First-principles data

| Crystal | Symmetry | Theory | Remark | Result |
|---|---|---|---|---|
| BeFeNi₂ intermetallic | P4/mmm, No. 123 | LDA | another spin order may be lower | magnetic moment per formula unit 3.02 μB |
| lithium indium sulfide (LiInS₂) | R3̄m, No. 166 | r2SCAN+rVV10 | - | net magnetic moment 0.00 μB/formula unit |